DFT results

At the HSE06 level, Ba6 Ga1 In3 Zn2 (space group Immm, orthorhombic) shows a unit cell volume (24 atoms) of 892.8 Å³.
According to optB88-vdW, chalcopyrite silver indium telluride has a unit cell volume (16 atoms) of 571.1 Å³.
At the HSE06 level, Al2 As2 Ga2 P1 Sb1 (space group P2, monoclinic) shows a unit cell volume (8 atoms) of 190.0 Å³.
According to LDA, As2 Au1 In3 Se2 (space group P$\bar{4}$m2, tetragonal) has a unit cell volume (Z = 1) of 218.9 Å³ and a volume per atom of 27.37 Å³.
According to MACE-MPA-0 (machine-learned potential), TaP (tantalum phosphide) (space group P$\bar{6}$m2, hexagonal) has a unit cell volume of 30.89 Å³ and a number of atoms in the cell of 2.
At the r2SCAN level, NdTaO$_4$ (neodymium tantalate) (space group P2$_1$, monoclinic) shows a unit cell volume of 320.4 Å³ and a number of formula units Z of 4.
At the GFN1-xTB (tight binding) level, Ga4Al3PAs6 (space group R3m) shows a unit cell volume (hexagonal axes, 42 atoms) of 958.3 Å³ and a volume per atom of 22.82 Å³.
At the PBE+D3(BJ) level, SnHfSSe3 (space group P3m1) shows a unit cell volume of 146.3 Å³ and a number of formula units Z of 1.
According to LDA, Be2 Cu1 Ga1 Te4 (space group I$\bar{4}$2m, tetragonal) has a unit cell volume (Z = 2) of 378.0 Å³.
According to PBE, Ti1 V3 (space group P4/mmm, tetragonal) has a unit cell volume (Z = 1) of 57.56 Å³ and a volume per atom of 14.39 Å³.
According to PBEsol, Al4 Ga1 Ir1 (space group I4$_1$/amd, tetragonal) has a unit cell volume (Z = 4) of 417.6 Å³.
According to PET-OMat-S (machine-learned potential), InBi (space group P4/nmm) has a unit cell volume of 125.7 Å³ and a number of formula units Z of 2.